Within r2SCAN, Pd8GeBi2 (C2/m) is found to have a reflectance at 450 nm of 51 %, a reflectance at 550 nm of 57 %, a reflectance at 633 nm of 60 % and a reflectance at 650 nm of 60 %.